Computed values

Calculations on NaCa2Ta3O10 (P4/mmm) with MACE-MPA-0 (machine-learned potential) yield a unit cell volume (Z = 1) of 232.1 Å³ and a volume per atom of 14.51 Å³. With r2SCANh, we obtain for weberite-type TaLa3O7 a unit cell volume of 657.8 Å³ and a number of formula units Z of 4. Calculations on Ga2HgSi4Se2 (No. 194) with r2SCAN+rVV10 yield a unit cell volume of 425.5 Å³ and a number of formula units Z of 2. Calculations on InBi3S6 (No. 160) with LDA yield a unit cell volume (hexagonal axes, 30 atoms) of 706.7 Å³. Calculations on BiAcI (No. 63) with vdW-DF3-opt2 yield a unit cell volume of 463.0 Å³ and a number of atoms in the cell of 12. With r²SCAN, we obtain for Pt2Ta3B4 (No. 71) a unit cell volume of 205.7 Å³ and a number of formula units Z of 2. Calculations on CaI2 (No. 164) with rev-vdW-DF2 yield a unit cell volume of 119.6 Å³, a number of atoms in the cell of 3 and a volume per atom of 39.88 Å³. With GGA-PBEsol, we obtain for ZnRh3La2 (No. 194) a unit cell volume (12 atoms) of 220.1 Å³. With MACE-MPA-0 (machine-learned potential), we obtain for Co2Rh (No. 164) a unit cell volume of 37.12 Å³, a number of formula units Z of 1 and a volume per atom of 12.37 Å³. With r²SCAN, we obtain for UPbO2F4 (No. 164) a unit cell volume (8 atoms) of 139.9 Å³ and a volume per atom of 17.49 Å³. With GGA-PBE, we obtain for Sn2Ge3C3 (No. 156) a unit cell volume of 139.2 Å³, a number of atoms in the cell of 8 and a volume per atom of 17.41 Å³. With r2SCAN+D3(BJ), we obtain for AgAuK2S2 (No. 12) a unit cell volume (12 atoms) of 351.0 Å³. Calculations on Sr2STe (R-3m) with PET-OMAD-S (machine-learned potential) yield a unit cell volume (hexagonal axes) of 371.8 Å³ and a number of formula units Z of 3. With r2SCAN+rVV10, we obtain for MoMgN2 (No. 194) a unit cell volume (8 atoms) of 76.72 Å³. With MACE-MPA-0 (machine-learned potential), we obtain for SrSi4O9 (No. 5) a unit cell volume of 316.1 Å³ and a number of formula units Z of 2. Calculations on Cu3PtCa2 (No. 166) with r2SCAN+SOC yield a unit cell volume (hexagonal axes) of 309.1 Å³ and a number of atoms in the cell of 18. Calculations on MgSr3GeN4 (No. 52) with r²SCAN yield a unit cell volume (Z = 4) of 589.7 Å³. With r²SCAN, we obtain for BiSc3N (No. 221) a unit cell volume (Z = 1) of 90.38 Å³. With r²SCAN, we obtain for ZnMgBaP2 (No. 164) a unit cell volume of 235.8 Å³, a number of atoms in the cell of 10 and a volume per atom of 23.58 Å³. Calculations on MoK3O4 (No. 31) with r2SCANh yield a unit cell volume of 334.2 Å³, a number of formula units Z of 2 and a volume per atom of 20.89 Å³. Calculations on Al2Ni4TiSc (No. 123) with GGA-PBEsol yield a unit cell volume of 103.0 Å³ and a number of formula units Z of 1. Calculations on Zr2HfYN (No. 123) with GGA-PBEsol yield a unit cell volume (Z = 1) of 95.55 Å³. Calculations on Bi2Sc6SbS3 (No. 12) with AM05 yield a unit cell volume of 505.9 Å³, a number of formula units Z of 2 and a volume per atom of 21.08 Å³. With MACE-MPA-0 (machine-learned potential), we obtain for Nb2Sc2SrBa3O12 (No. 99) a unit cell volume of 287.8 Å³ and a number of atoms in the cell of 20.